crystal	space group	system	functional	remark	calculated E_gap [eV]	experiment
TmMnO3	P63cm	-	hybrid DFT (HSE06)	4f levels left out	2.7	-
RuSr3NaO6	R-3c	-	hybrid DFT (HSE06)	-	2.9	-
Bi2Sc2Ba2S	I4/mmm	-	hybrid DFT (HSE06)	-	0.0	-
Ni6LaAs4	P-6m2	-	DFT (r2SCAN)	-	0.0	-
Bi3AlInCu3	P-1	-	r2SCAN+rVV10	-	0.0	-
ZnB12O24H10	P2_1/c	-	PBE+D3	-	5.9	-
ordered Zr2PSe1.5S0.5	Pm	-2.25% uniaxial strain along [100], other dimensions held	DFT (r2SCAN)	-	0.0	-
AlGa2V6	P-1	-	DFT (r2SCAN)	-	0.0	-
Ce4N2Se3	Pnma	-	hybrid DFT (HSE06)	-	1.8	-
Fe2Sr3TeO9	P-3m1	-	hybrid DFT (HSE06)	-	4.0	-
CuZr2Ge4	Amm2	-	DFT (r2SCAN)	-	0.0	-
C11H19N4O4P	P-1	-	hybrid DFT (HSE06)	-	5.3	-
WVC	P3m1	-	DFT (r2SCAN)	-	0.0	-
Pt2BiO4	I4_1/a	-	hybrid DFT (HSE06)	-	0.0	-
GaCuMg	Imma	-	DFT (r2SCAN)	-	0.0	-
CuAu-type In0.5Ga0.5As	-	+3% uniaxial strain along [001], other dimensions held	hybrid DFT (HSE06)	-	0.4	In0.5Ga0.5As (alloy): band gap = 0.8 eV (polycrystal, 100 K, direct, n = 5e16 to 2.5e18 cm-3, photoconductivity)